{"compound": "tetragonal Sr2Ag2TeSeF2", "space_group": "P4mm, tetragonal", "method": "DFT-r2SCAN", "specific heat at constant volume at 298 K [kJ/(kg K)]": 0.300}